BaCuMgSe3 [#63] was studied in r²SCAN, where its N_5d(EF) of Ba in states/(eV·Ba atom) equals 0.13, its N_3d(EF) of Cu in states/(eV·Cu atom) equals 1.01 and its N_4p(EF) of Se in states/(eV·Se atom) equals 0.90.
Within r²SCAN+U, Ca3Cu2Ni(PO4)4 [#4] is found to have a ⟨q_Bader⟩(Ca) of 1.68 e, a ⟨q_Bader⟩(Cu) of 1.29 e, a ⟨q_Bader⟩(Ni) of 1.39 e, a ⟨q_Bader⟩(P) of 3.87 e and a ⟨q_Bader⟩(O) of -1.53 e.